r²SCAN run on Tl4TiO4 (space group P2_1/m) finished: formation energy = -1.59 eV/atom
HSE06 run on ordered In0.5Ga0.5BP2 (space group C2), C2 ordered phase finished: computed band gap = 0.95 eV
r²SCAN run on Gd2W4O15 (space group P2_1/c) finished: distance to the next valence band of its spin = 0.00 eV
r²SCAN run on InGa5Bi6 (space group P3m1), -1% biaxial strain in the (0001) plane (remark: doubtful: differences from other cells or methods may come from unequal k-meshes, smearings or other settings; without LO-TO splitting) finished: highest zone-center phonon frequency = 187 cm-1
r²SCAN run on CaYON (space group P4/mmm) finished: field gradient Vzz (O) = 0.87 ×10²¹ V/m², field gradient's asymmetry (O) = 0.00, quadrupole coupling size (O) = 0.541 MHz, highest NQR line (O) = 0.162 MHz, field gradient Vzz (N) = 0.57 ×10²¹ V/m², field gradient's asymmetry (N) = 0.00
r²SCAN+U run on CsFeMo2O8 (space group P-3) finished: formation energy = -2.00 eV/atom
r²SCAN run on ErMoO4Cl (space group C2/m) finished: formation energy = -2.75 eV/atom
r²SCAN run on Ni2Cu (space group Immm) finished: daylight through a 10 nm film = 24 %, width of hyperbolic range = 0.00 eV, mean interband ε2 from 800 to 2500 nm = 36